First-principles data

Q: What does SevenNet-l3i5 (machine-learned potential) give for cubic YAg4Al in F-43m?
A: The unit cell volume (24 atoms) is 488.8 Å³ and the volume per atom is 20.37 Å³.

Task: estimate the r2SCAN result for orthorhombic Ni4HfSi3 in Cmm2.
Answer: unit cell volume 209.3 Å³ and number of formula units Z 2